Q: What does r2SCAN+rVV10 give for YSc4O (Cmcm, #63)?
A: The volume of the conventional unit cell (24 atoms) is 498.5 Å³.

Q: What does MACE-MPA-0 (machine-learned potential) give for MgPt6Si (P4/mmm, #123)?
A: The volume of the conventional unit cell is 120.9 Å³, the number of atoms in the cell is 8 and the volume per atom is 15.12 Å³.

Q: What does BEEF-vdW give for Pd (Cmcm)?
A: The volume of the conventional unit cell is 126.4 Å³ and the number of atoms in the cell is 8.

Task: estimate the PET-OMat-S (machine-learned potential) result for Cu8Ti2Pt (C2/m, #12).
Answer: volume of the conventional unit cell 286.9 Å³, number of atoms in the cell 22 and volume per atom 13.04 Å³

Q: What does HSEsol give for CaIn2O4 (calcium indium oxide) (Pnma, #62)?
A: The volume of the conventional unit cell is 342.2 Å³, the number of formula units Z is 4 and the volume per atom is 12.22 Å³.

Q: What does r²SCAN give for LaAgTa2O7 (I-4m2, #119)?
A: The volume of the conventional unit cell is 324.5 Å³ and the number of formula units Z is 2.

Task: estimate the GGA-PBEsol result for TlGaAl2 (P2/m).
Answer: volume of the conventional unit cell (4 atoms) 79.96 Å³

Q: What does r²SCAN give for La4AgGeN (Cmcm)?
A: The volume of the conventional unit cell is 782.0 Å³ and the number of atoms in the cell is 28.